tetragonal Au8TaSc [P4/m, No. 83] / SG4 (remark: doubtful) / enthalpy of mixing ΔH_mix from the I4/m end members TaAu4 and ScAu4: -26.43 meV/atom